Calculated properties

[LDA] SnZr2C MAX phase: unit-cell volume (8 atoms) = 137.5 Å³, volume per atom = 17.18 Å³